{"formula": "TaNiO4", "sg": "I41md", "xc": "SOGGA", "magnetic moment [μB per formula unit]": 1.00}
{"formula": "Ni2PdCo", "sg": "R3m", "xc": "PBEsol", "magnetic moment [μB per formula unit]": 3.23}
{"formula": "Ag2BaGe2", "sg": "I4/mmm", "xc": "r2SCAN", "magnetic moment [μB per formula unit]": 0.00}
{"formula": "Re5Al3", "sg": "P4/nmm", "xc": "r2SCAN", "magnetic moment [μB per formula unit]": 0.00}
{"formula": "AlInTm6", "sg": "Fm-3m", "xc": "r2SCAN", "remark": "4f moments left out; the magnetic order is undecided", "magnetic moment [μB per formula unit]": 1.22}
{"formula": "clinosafflorite (CoAs2)", "xc": "r2SCAN", "magnetic moment [μB per formula unit]": 0.00}
{"formula": "SnCuLa3Se7", "sg": "P63", "xc": "r²SCAN+rVV10", "magnetic moment [μB per formula unit]": 0.00}
{"formula": "ReFe2Si", "sg": "Fm-3m", "xc": "r2SCAN", "remark": "another spin order may be lower", "magnetic moment [μB per formula unit]": 2.84}
{"formula": "ZnCu2Zr2", "sg": "P4/mbm", "xc": "r2SCAN", "magnetic moment [μB per formula unit]": 0.00}
{"formula": "Nb2BaO5", "sg": "I-4m2", "xc": "r2SCAN", "magnetic moment [μB per formula unit]": 0.00}
{"formula": "W8SnBa7N24", "sg": "P1", "xc": "HSE06", "magnetic moment [μB per formula unit]": 0.00}
{"formula": "Ti6CaO13", "sg": "P-1", "xc": "r2SCAN", "magnetic moment [μB per formula unit]": 0.00}
{"formula": "GdLiGe30Te24Se8", "sg": "Cm", "xc": "r²SCAN+rVV10", "remark": "the magnetic order is undecided", "magnetic moment [μB per formula unit]": 7.00}
{"formula": "NiCo2Ir", "sg": "Pmm2", "xc": "revPBE", "remark": "another spin order may be lower", "magnetic moment [μB per formula unit]": 4.68}
{"formula": "C4H12Br4CuN2", "sg": "C2/c", "xc": "r²SCAN+D3(BJ)", "remark": "other calculations of this phase find no net moment", "magnetic moment [μB per formula unit]": 1.00}
{"formula": "Al3LiGeSb2", "sg": "Imm2", "xc": "HSEsol", "magnetic moment [μB per formula unit]": 0.00}
{"formula": "Mg4TeSe3", "sg": "P-43m", "xc": "r²SCAN+rVV10", "magnetic moment [μB per formula unit]": 0.00}
{"formula": "Mo2Pr3N6", "sg": "I4/mmm", "xc": "r2SCAN", "remark": "4f moments left out", "magnetic moment [μB per formula unit]": 0.00}
{"formula": "Nb3HfO6", "sg": "R-3", "xc": "r2SCAN", "magnetic moment [μB per formula unit]": 0.00}
{"formula": "Al3GaSb4", "sg": "P-43m", "xc": "r²SCAN+rVV10", "magnetic moment [μB per formula unit]": 0.00}
{"formula": "GaPu", "sg": "I4/mmm", "xc": "WC", "remark": "another spin order may be lower", "magnetic moment [μB per formula unit]": 5.42}
{"formula": "CaSm4Ni2B6", "sg": "R-3m", "xc": "r2SCAN", "remark": "4f moments left out", "magnetic moment [μB per formula unit]": 0.00}
{"formula": "Mg3Y2P4", "sg": "P3m1", "xc": "r²SCAN+rVV10", "magnetic moment [μB per formula unit]": 0.00}
{"formula": "spinel MnFe2O4", "sg": "Fd-3m", "xc": "r²SCAN+U+rVV10", "magnetic moment [μB per formula unit]": 5.00}